First-principles data

SrLa$_5$Zn$_6$ (Cmmm)
functional: r2SCAN
electric field gradient V$_{zz}$ at Sr: -0.55 ×10²¹ V/m²
asymmetry parameter η of the Sr EFG tensor: 0.76
absolute value of the nuclear quadrupole coupling constant of strontium: 4.09 MHz
max. NQR freq. (Sr): 0.648 MHz

Ca$_2$Rh$_2$Si (C2/c)
functional: r2SCAN
electric field gradient V$_{zz}$ at Si: -3.80 ×10²¹ V/m²
asymmetry parameter η of the Si EFG tensor: 0.82

Na$_4$SnO$_4$ (P$\bar{1}$)
functional: r2SCAN
electric field gradient V$_{zz}$ at Sn: -5.96 ×10²¹ V/m²
asymmetry parameter η of the Sn EFG tensor: 0.22

HfZrCo (Fmmm)
functional: r2SCAN
electric field gradient V$_{zz}$ at Hf: 18.4 ×10²¹ V/m²
asymmetry parameter η of the Hf EFG tensor: 0.82
absolute value of the nuclear quadrupole coupling constant of hafnium: 1502 MHz
max. NQR freq. (Hf): 299 MHz
electric field gradient V$_{zz}$ at Zr: 9.37 ×10²¹ V/m²
asymmetry parameter η of the Zr EFG tensor: 0.85

12H-Na$_2$Ba$_6$Cr$_2$Ru$_2$O$_{17}$
functional: r2SCAN
electric field gradient V$_{zz}$ at Na: -0.51 ×10²¹ V/m²
asymmetry parameter η of the Na EFG tensor: 0.06
absolute value of the nuclear quadrupole coupling constant of sodium: 1.28 MHz
max. NQR freq. (Na): 0.642 MHz
electric field gradient V$_{zz}$ at Cr: 9.63 ×10²¹ V/m²
asymmetry parameter η of the Cr EFG tensor: 0.12

Ni$_3$Zn (Pm$\bar{3}$m)
functional: r2SCAN
electric field gradient V$_{zz}$ at Ni: -0.49 ×10²¹ V/m²
asymmetry parameter η of the Ni EFG tensor: 0.00
absolute value of the nuclear quadrupole coupling constant of nickel: 1.92 MHz
max. NQR freq. (Ni): 0.961 MHz
electric field gradient V$_{zz}$ at Zn: 0.00 ×10²¹ V/m²

CaRuO$_4$ (Pbcn)
functional: r2SCAN
electric field gradient V$_{zz}$ at Ca: -0.98 ×10²¹ V/m²
asymmetry parameter η of the Ca EFG tensor: 0.62
absolute value of the nuclear quadrupole coupling constant of calcium: 0.963 MHz
max. NQR freq. (Ca): 0.198 MHz
electric field gradient V$_{zz}$ at Ru: 8.24 ×10²¹ V/m²
asymmetry parameter η of the Ru EFG tensor: 0.48

Zr$_3$AuAl$_3$Si$_2$ (P$\bar{6}$2m)
functional: r2SCAN
electric field gradient V$_{zz}$ at Zr: 1.04 ×10²¹ V/m²
absolute value of the nuclear quadrupole coupling constant of zirconium: 4.43 MHz
max. NQR freq. (Zr): 1.33 MHz
electric field gradient V$_{zz}$ at Al: -0.88 ×10²¹ V/m²
asymmetry parameter η of the Al EFG tensor: 0.42

Rb$_2$GdGaSi$_4$O$_{12}$ (C2/c)
functional: r2SCAN
electric field gradient V$_{zz}$ at Gd: 23.2 ×10²¹ V/m²
asymmetry parameter η of the Gd EFG tensor: 0.41
absolute value of the nuclear quadrupole coupling constant of gadolinium: 713 MHz
max. NQR freq. (Gd): 366 MHz
electric field gradient V$_{zz}$ at Ga: 2.77 ×10²¹ V/m²
asymmetry parameter η of the Ga EFG tensor: 0.48

LaYCu$_2$Ga$_2$ (P$\bar{3}$m1)
functional: r2SCAN
electric field gradient V$_{zz}$ at La: -6.95 ×10²¹ V/m²
asymmetry parameter η of the La EFG tensor: 0.00
absolute value of the nuclear quadrupole coupling constant of lanthanum: 34.6 MHz
max. NQR freq. (La): 7.41 MHz
electric field gradient V$_{zz}$ at Y: 2.29 ×10²¹ V/m²
asymmetry parameter η of the Y EFG tensor: 0.00

Sc$_4$TiPt$_5$ (P4/mmm)
functional: r2SCAN
electric field gradient V$_{zz}$ at Ti: 0.63 ×10²¹ V/m²
asymmetry parameter η of the Ti EFG tensor: 0.00
absolute value of the nuclear quadrupole coupling constant of titanium: 3.78 MHz
max. NQR freq. (Ti): 0.810 MHz

Sr$_2$PtAl$_3$ (P6$_3$/mmc)
functional: r2SCAN
electric field gradient V$_{zz}$ at Sr: 4.74 ×10²¹ V/m²
asymmetry parameter η of the Sr EFG tensor: 0.00
absolute value of the nuclear quadrupole coupling constant of strontium: 35.0 MHz
max. NQR freq. (Sr): 5.83 MHz
electric field gradient V$_{zz}$ at Al: -1.67 ×10²¹ V/m²
asymmetry parameter η of the Al EFG tensor: 0.07

CaSnSeS (Pmm2)
functional: r2SCAN+rVV10
electric field gradient V$_{zz}$ at Ca: 0.56 ×10²¹ V/m²
asymmetry parameter η of the Ca EFG tensor: 0.34
absolute value of the nuclear quadrupole coupling constant of calcium: 0.553 MHz
max. NQR freq. (Ca): 0.117 MHz
electric field gradient V$_{zz}$ at Sn: 1.48 ×10²¹ V/m²
asymmetry parameter η of the Sn EFG tensor: 0.40

ZrPdAu$_4$ (C2/m)
functional: r2SCAN
electric field gradient V$_{zz}$ at Zr: 5.95 ×10²¹ V/m²
asymmetry parameter η of the Zr EFG tensor: 0.05
absolute value of the nuclear quadrupole coupling constant of zirconium: 25.3 MHz
max. NQR freq. (Zr): 7.59 MHz
electric field gradient V$_{zz}$ at Pd: 16.2 ×10²¹ V/m²
asymmetry parameter η of the Pd EFG tensor: 0.13

Ba$_2$Mg$_6$ZnIn (R$\bar{3}$m)
functional: r2SCAN
electric field gradient V$_{zz}$ at Ba: -5.61 ×10²¹ V/m²
asymmetry parameter η of the Ba EFG tensor: 0.00
absolute value of the nuclear quadrupole coupling constant of barium: 32.0 MHz
max. NQR freq. (Ba): 16.0 MHz
electric field gradient V$_{zz}$ at Mg: -1.55 ×10²¹ V/m²
asymmetry parameter η of the Mg EFG tensor: 0.16

Sr$_2$Mg$_5$Zn$_4$ (C2/m)
functional: r2SCAN
electric field gradient V$_{zz}$ at Sr: 3.16 ×10²¹ V/m²
asymmetry parameter η of the Sr EFG tensor: 0.41
absolute value of the nuclear quadrupole coupling constant of strontium: 23.3 MHz
max. NQR freq. (Sr): 3.83 MHz

alpha-Ti$_2$Be$_{17}$
functional: r2SCAN
electric field gradient V$_{zz}$ at Ti: 0.07 ×10²¹ V/m²
asymmetry parameter η of the Ti EFG tensor: 0.00
absolute value of the nuclear quadrupole coupling constant of titanium: 0.412 MHz
max. NQR freq. (Ti): 0.088 MHz

Ca$_2$TiIr$_4$Si$_3$ (P$\bar{4}$m2)
functional: r2SCAN
electric field gradient V$_{zz}$ at Ca: 0.96 ×10²¹ V/m²
asymmetry parameter η of the Ca EFG tensor: 0.15
absolute value of the nuclear quadrupole coupling constant of calcium: 0.947 MHz
max. NQR freq. (Ca): 0.203 MHz
electric field gradient V$_{zz}$ at Ti: 0.84 ×10²¹ V/m²
asymmetry parameter η of the Ti EFG tensor: 0.00

YPtGeSi (Cmcm)
functional: r2SCAN
electric field gradient V$_{zz}$ at Si: -2.60 ×10²¹ V/m²
asymmetry parameter η of the Si EFG tensor: 0.23